Formula & Symmetry & System & measured & Functional & Remark & Result \\
\hline
VMoCr₁₄ & No. 65 & - & - & r2SCAN & - & ρλ along the worst axis 28.7 ×10⁻¹⁶ Ω m²; spin polarization of the current -3 % \\
CaCuAgGa2 & I-4m2 & - & - & r2SCAN & - & intraband plasma frequency 6.37 eV; √⟨v_F²⟩ 8.05 ×10⁵ m/s; product of electrical resistivity ρ and carrier mean free path λ 10.2 ×10⁻¹⁶ Ω m²; minimum plasma frequency 6.18 eV; maximum plasma frequency 6.74 eV; figure of merit ρλ along the optimal transport axis 10.2 ×10⁻¹⁶ Ω m² \\
V$_{5}$IrPt$_{4}$ & P4/mmm & - & - & r2SCAN & - & 3d-projected electron count per V site in the occupied bands 3.9; barycentre of the filled part of the V 3d band referenced to the Fermi energy -1.90 eV; 5d-projected electron count per Ir site in the occupied bands 7.9; barycentre of the filled part of the Ir 5d band referenced to the Fermi energy -3.55 eV; 5d-projected electron count per Pt site in the occupied bands 8.8; barycentre of the filled part of the Pt 5d band referenced to the Fermi energy -4.32 eV \\
CaF2-type NiSi$_{2}$ (111)/tetragonal AlGaAs$_{2}$ (112) [zincblende (110)] interface & - & - & - & r²SCAN+rVV10 with HSE06 band edges & this method failed a lab check: a barrier's change between two metals on one substrate & Schottky barrier to the conduction band 0.85 eV; Schottky barrier to the valence band 0.90 eV \\
Rh$_{5}$In$_{6}$ & Immm & - & - & r2SCAN & - & formation energy from the elements -0.51 eV/atom \\
Ca$_{3}$Te$_{2}$Se & Immm & temperature: 600 K & - & r²SCAN+rVV10 & - & phonon frequency below which 50% of the heat is carried 48 cm-1; phonon frequency below which 90% of the heat is carried 94 cm-1 \\
AgSe5 & Cc & - & - & r²SCAN+rVV10 & - & crystal density 5.01 g/cm^3 \\
NbIrPb & F$\bar{4}$3m & - & - & HSE06 & - & minimum optical phonon frequency ω$_{min}$ at the Γ point (imaginary modes negative) 162.7 cm-1 \\
Cu$_{2}$Te$_{3}$ & Pmma & - & - & r2SCAN & - & crystal density 6.76 g/cm^3; signed distance to the hull of all other phases (positive above) 86 meV/atom; E$_{coh}$ 2.91 eV/atom; Fermi-level density of states 0.62 per eV per atom \\
Ac$_{2}$CuNiO$_{6}$ & Fm$\bar{3}$m & - & - & r²SCAN+U & - & N(E$_{F}$) with SOC 0.18 per eV per atom \\
RbLi2Ga2(BO3)3 & P2/c & - & - & r2SCAN & - & E$_{hull}$ 4 meV/atom; E$_{coh}$ 5.57 eV/atom; crystal density 3.48 g/cm^3 \\
AgMgZnF6 & C2/c & - & - & r2SCAN & without LO-TO splitting & highest Γ-point phonon frequency 499 cm-1 \\
BaAg$_{6}$Sn$_{2}$ & P4/mmm & - & - & r2SCAN & - & imaginary part of the interband dielectric function at 0.5 eV 42; imaginary part of the interband dielectric function at 0.75 eV 48; imaginary part of the interband dielectric function at 1 eV 32; imaginary part of the interband dielectric function at 1.25 eV 26; imaginary part of the interband dielectric function at 1.5 eV 15; imaginary part of the interband dielectric function at 2 eV 17 \\
PdO$_{2}$ & P$\bar{3}$m1 & - & - & rev-vdW-DF2 & - & single-crystal elastic constant C13 29.90 GPa; single-crystal elastic constant C33 43.18 GPa; single-crystal elastic constant C44 18.83 GPa; Poisson's ratio from the Hill-averaged bulk and shear moduli 0.240 \\
Ti$_{3}$AuZn$_{2}$ & P4/mmm & - & - & r2SCAN & - & imaginary part of the interband dielectric function at 0.5 eV 54; imaginary part of the interband dielectric function at 0.75 eV 35; imaginary part of the interband dielectric function at 1 eV 26; imaginary part of the interband dielectric function at 1.25 eV 20; imaginary part of the interband dielectric function at 1.5 eV 21; imaginary part of the interband dielectric function at 2 eV 16 \\
RuMo$_{2}$Se$_{4}$ & P$\bar{1}$ & substitutional Br on the Se site, 2i Wyckoff site with reduced coordinates (0.28, 0.79, 0.78) & - & DD-RSH-CAM & - & (+1/0) thermodynamic transition level above the valence band edge 0.87 eV; (+1/0) thermodynamic transition level below the conduction band edge 0.03 eV \\
NaLa(NH2)4 & Cc & - & - & r2SCAN & - & N–H nearest-neighbor distance 1.02 Å; La–N nearest-neighbor distance 2.46 Å; Na–N nearest-neighbor distance 2.51 Å \\
ZrCo$_{3}$B & Pm$\bar{3}$m & - & - & r2SCAN & - & highest spin moment in any atom-centred sphere 0.78 μ_B \\
Li$_{7}$Se$_{6}$U & R3 & - & - & r2SCAN & - & magnitude of the spin contribution to the uranium magnetic moment in the presence of SOC 1.20 μ_B \\
ordered Mg$_{1.5}$Zn$_{0.5}$Cu & P4/mmm & - & - & r2SCAN & - & imaginary part of the interband dielectric function at 3 eV 3.7; imaginary part of the interband dielectric function at 5 eV 2.7 \\
Ba$_{6}$Nd$_{2}$Ti$_{4}$O$_{17}$ & P6$_{3}$/mmc & - & - & r2SCAN & - & 2p-projected electron count per O site in the occupied bands 5.1; VBM-referenced center of mass of the occupied O 2p partial DOS -1.94 eV \\
alpha-Nb$_{2}$C & Pnma & - & Nb2C (β): formation enthalpy -195 kJ/mol, or -0.67359 eV/atom (298.15 K) & r2SCAN & - & formation energy from the elements -0.59 eV/atom \\
Hf$_{6}$N & P$\bar{3}$1c & - & - & r2SCAN & - & imaginary part of the interband dielectric function at 3 eV 16; imaginary part of the interband dielectric function at 5 eV 6.0 \\
La$_{4}$Co$_{2}$Sn$_{5}$ & C2/m & - & - & r2SCAN & - & elastic constant C$_{11}$ 91.3 GPa; elastic constant C$_{12}$ 25.3 GPa; elastic constant C$_{13}$ 47.0 GPa; elastic constant C$_{22}$ 106 GPa; elastic constant C$_{23}$ 54.2 GPa; elastic constant C$_{33}$ 110 GPa \\